LDA gives cobalt sulfide (Co2S) [Cmcm] a density of states within about 0.2 eV of the Fermi energy of 1.022 states/eV per atom.
r2SCAN+U+rVV10 gives gold vanadium chloride (AuVCl6) [P-1] a magnetization M of 0.00 Bohr magnetons per atom.